First-principles data

Crystal, Space group, System, Method, Remark, Result
ZrSeS on Mo0.25W0.75Te2, -, -, r²SCAN+rVV10 with HSE06 band edges, "unreliable, as it has next to no gap; this method failed a lab check: barrier for holes", hole barrier from Mo0.25W0.75Te2 into ZrSeS 1.286 eV
La2InGe, Amm2, -, r²SCAN, -, bulk modulus K 58 GPa
ZnRh2O5, Pnma, -, r²SCAN, -, mean atomic volume 10.8 Å^3/atom
ZnTiF6, R-3, F vacancy, r²SCAN with HSE06 band edges, -, trap level E_t − E_v (+1/0) 5.48 eV; trap depth E_c − E_t (+1/0) 1.06 eV; trap level E_t − E_v (0/-1) 6.33 eV; trap depth E_c − E_t (0/-1) 0.22 eV
Ca12Zn5In, Immm, -, r²SCAN, -, logarithmic volume derivative of the magnetic moment -0.61; incompressibility K 25.9 GPa
Li2NpBr6, No. 162, -, r²SCAN+rVV10, -, cohesion energy 3.57 eV/atom; mass density 4.79 g/cm3; heat of formation with spin-orbit effects included -1.671 eV/atom
barium hexafluoroarsenate, No. 1, "As_i defect, growth conditions giving the lowest defect formation energy", r²SCAN+rVV10 with HSE06 band edges, further charges may be stable, charge-state +3 formation energy (E_F at the VB maximum) -7.53 eV; charge-state +2 formation energy (E_F at the VB maximum) -4.11 eV; charge-state +1 formation energy (E_F at the VB maximum) -2.50 eV
Li3Nb2BiO9, No. 164, -, vdW-DF3-opt1, -, m_e* 0.42 m_e
Heusler Co2NbGa (1 1 1), -, terminated by a half-occupied layer of Ga over Co, r²SCAN, -, outward shift δz of outer Ga atoms with respect to mid-slab -0.16 Å
Sr2ZnGa4Ge3, No. 115, -, r²SCAN, -, bulk modulus K 58 GPa
V6RhPt, Pm-3, "Pd substituting for Rh, 1 in 4", r²SCAN, -, unit cell dimension a 4.770 Å; mean dopant–neighbour distance over the 12 closest atoms 2.684 Å; ΔV/V (per-atom volumes) 0.279 %
NiInF6, No. 2, -, r²SCAN+U shifted to the HSE06 gap, -, "E_onset (direct absorption, α = 1/μm) 3.09 eV; calculated E_onset − E_g 0.22 eV; direct absorption coefficient at 589 nm 0.00 per μm; theoretical maximum power conversion efficiency of a 0.5 μm thick solar cell from direct absorption 2.3 %"